Computed values

layered perovskite KLaTiO$_4$ / r2SCAN / cell volume 198.7 Å³ / number of formula units Z 2
Zr$_2$Sn intermetallic [I4/mcm, tetragonal] / r2SCAN+SOC / cell volume V (Z = 4) 274.8 Å³
Fe$_3$Pd$_6$Au intermetallic [P2$_1$/m, monoclinic] / r2SCAN / cell volume V (Z = 2) 293.4 Å³
CoRuP2 [Pmn21] / r2SCAN / unit-cell volume (8 atoms) 100.2 Å³
Y2ZnAs2Se [Pnma] / r2SCAN+rVV10 / unit cell volume (Z = 4) 552.2 Å³
Cs$_4$KF$_5$ (cesium potassium fluoride) [I4, tetragonal] / r2SCAN-L / unit-cell volume 505.1 Å³ / number of formula units Z 2
LaIn$_2$Ge$_2$ (lanthanum indium germanide) [P$\bar{3}$m1, trigonal] / LDA / unit cell volume 123.8 Å³ / number of formula units Z 1
Sn$_5$S$_2$SeTe$_2$ [R$\bar{3}$m, rhombohedral] / PBEsol / unit-cell volume (hexagonal axes, 30 atoms) 808.9 Å³
Hf$_4$SnS$_7$Se$_3$ [P3m1, trigonal] / rev-vdW-DF2 / unit cell volume 346.7 Å³ / number of atoms in the cell 15 / volume per atom 23.11 Å³
K2HgNiF6 [Fm-3m] / PBE+U / unit cell volume (40 atoms) 646.8 Å³
AlOBr [Pmmn, orthorhombic] / r2SCAN+D4 / unit cell volume (6 atoms) 99.12 Å³
S-phase MgCuAl$_2$ / PBEsol / unit cell volume 258.7 Å³ / number of atoms in the cell 16
FeB-type HfSi / PBEsol / volume of the conventional unit cell 133.4 Å³ / number of formula units Z 4
Ta3Ge [I-4] / PBEsol / unit cell volume 544.4 Å³ / number of atoms in the cell 32 / volume per atom 17.01 Å³
Sr2RuAgZn6 [C2/m] / PBEsol / cell volume (20 atoms) 431.0 Å³ / volume per atom 21.55 Å³
Ge$_5$HfN$_8$ [F$\bar{4}$3m, cubic] / PBE / unit cell volume (Z = 4) 610.9 Å³